Calculated properties

Compound; Space group; Method; Surface energy [J/m²]
GeNTi3(150); Cmcm, orthorhombic; r²SCAN; 2.1